DFT results

HSE gives a free-standing 2D crystal of ordered Hf0.75Ti0.25S2 (in-plane strain: +1.5%, biaxial) a computed electronic band gap of 1.7 eV.
HSE predicts that BaZnAlF7 in P21/c has a computed electronic band gap of 8.2 eV.
r²SCAN predicts that Ba14Rh3Ag6 in P3m1 has a computed electronic band gap of 0.0 eV.
HSE gives Dy4Zr3O12 in P-1 (remark: 4f levels left out) a computed electronic band gap of 5.8 eV.
LDA gives Ta2NbPt in Fm-3m a computed electronic band gap of 0.0 eV.
HSE gives NbMoSi4 in C2/m (at p = 3 GPa) a computed electronic band gap of 0.0 eV.
vdW-DF3-opt1 predicts that AuBr3 in P-1 (at p = 4.5 GPa) has a computed electronic band gap of 0.3 eV.
HSE gives BaCuZn2 in R3m a computed electronic band gap of 0.0 eV.